DFT results

monoclinic La(CN2)Br (P21/m, no. 11) by r²SCAN → energy above hull 0.0 meV/atom, cohesive energy 5.81 eV/atom, density 5.05 g/cm³
orthorhombic Ca4N2Te (Cmcm, no. 63) by r²SCAN → energy above hull 103 meV/atom, cohesive energy 4.05 eV/atom, density 3.52 g/cm³, formation energy with spin-orbit coupling -1.162 eV/atom